Calculations on electron carriers in trigonal CaSiTeO₆ (P312, trigonal) with HSE06+SOC yield a Seebeck coefficient (1e+18 cm⁻³ doping, 300 K) of -419 μV K⁻¹, a Seebeck coefficient (1e+19 cm⁻³ doping, 300 K) of -228 μV K⁻¹ and a Seebeck coefficient (1e+20 cm⁻³ doping, 300 K) of -77 μV K⁻¹.

Calculations on positive charge carriers (holes) in monoclinic GeP with r²SCAN+SOC (remark: The undoped crystal's own electrons and holes change the coefficient by 10 μV/K or more up to 10¹⁹ per cm³ at 900 K, and the second set's often at heavier doping and lower temperature too. Those values hang on the gap, and on giving electrons and holes the same relaxation time. r2SCAN usually makes a gap too narrow. HSE06 gives these bands a gap of 1.10 eV) yield a Seebeck coefficient (1e+18 cm⁻³ doping, 300 K) of 467 μV K⁻¹, a Seebeck coefficient (1e+19 cm⁻³ doping, 300 K) of 273 μV K⁻¹, a Seebeck coefficient (1e+20 cm⁻³ doping, 300 K) of 109 μV K⁻¹ and a Seebeck coefficient (1e+21 cm⁻³ doping, 300 K) of 17 μV K⁻¹.

Calculations on positive charge carriers (holes) in monoclinic SrMgGe₂O₆ (C2/c, monoclinic) with r²SCAN+SOC (remark: The holes are so heavy that they may hop rather than move in bands, which the calculation assumes) yield a Seebeck coefficient (1e+18 cm⁻³ doping, 300 K) of 777 μV K⁻¹, a Seebeck coefficient (1e+19 cm⁻³ doping, 300 K) of 579 μV K⁻¹, a Seebeck coefficient (1e+20 cm⁻³ doping, 300 K) of 380 μV K⁻¹ and a Seebeck coefficient (1e+21 cm⁻³ doping, 300 K) of 179 μV K⁻¹.

Calculations on holes in TaAs (I41md) with r²SCAN+SOC (remark: The undoped crystal's own electrons and holes change the coefficient by 10 μV/K or more up to 10²⁰ per cm³ at 300 K, up to 10²⁰ at 600 K and up to 10²¹ at 900 K, and the second set's often at heavier doping and lower temperature too. Those values, of which some even have their sign reversed, hang on the overlap, and on giving electrons and holes the same relaxation time. r2SCAN can close a real gap. HSE06 gives these bands no gap) yield a Seebeck coefficient (1e+18 cm⁻³ doping, 300 K) of 6 μV K⁻¹, a Seebeck coefficient (1e+19 cm⁻³ doping, 300 K) of 20 μV K⁻¹, a Seebeck coefficient (1e+20 cm⁻³ doping, 300 K) of 68 μV K⁻¹ and a Seebeck coefficient (1e+21 cm⁻³ doping, 300 K) of 31 μV K⁻¹.